Task: estimate the r2SCAN and r2SCAN+rVV10 result for orthorhombic CsDySiS₄ (P2₁2₁2₁).
Answer: highest linear electro-optical (Pockels) coefficient 0.70 pm/V, largest product of the cubed refractive index and the Pockels coefficient 6.05 pm/V and highest n³r normalized by the relative permittivity in the field direction 0.65 pm/V

Task: estimate the DFT-r2SCAN result for triclinic Bi₄MgO₈ (P1).
Answer: highest linear electro-optical (Pockels) coefficient 13.8 pm/V, largest product of the cubed refractive index and the Pockels coefficient 230 pm/V and highest n³r normalized by the relative permittivity in the field direction 9.86 pm/V

Q: What does r2SCAN and r2SCAN+rVV10 give for orthorhombic Cd₄SeS₃ (Pmn2₁)?
A: The highest linear electro-optical (Pockels) coefficient is 3.19 pm/V, the largest product of the cubed refractive index and the Pockels coefficient is 43.4 pm/V and the highest n³r normalized by the relative permittivity in the field direction is 4.64 pm/V.

Task: estimate the DFT-r2SCAN result for IrPS (P213).
Answer: highest linear electro-optical (Pockels) coefficient 0.01 pm/V, largest product of the cubed refractive index and the Pockels coefficient 0.65 pm/V, highest n³r normalized by the relative permittivity in the field direction 0.04 pm/V and refractive index (RI) 3.608

Task: estimate the DFT-r2SCAN result for tetragonal CaCu₂GeS₄ (I4̄2m).
Answer: highest linear electro-optical (Pockels) coefficient 3.52 pm/V, largest product of the cubed refractive index and the Pockels coefficient 60.8 pm/V and highest n³r normalized by the relative permittivity in the field direction 6.29 pm/V

Q: What does r2SCAN and r2SCAN+rVV10 give for trigonal HgTe (P3₂21)?
A: The highest linear electro-optical (Pockels) coefficient is 4.11 pm/V, the largest product of the cubed refractive index and the Pockels coefficient is 218 pm/V and the highest n³r normalized by the relative permittivity in the field direction is 7.69 pm/V.

Q: What does r2SCAN and r2SCAN+rVV10 give for triclinic BaAu₂SiSe₃S (P1)?
A: The highest linear electro-optical (Pockels) coefficient is 6.92 pm/V, the largest product of the cubed refractive index and the Pockels coefficient is 111 pm/V and the highest n³r normalized by the relative permittivity in the field direction is 7.97 pm/V.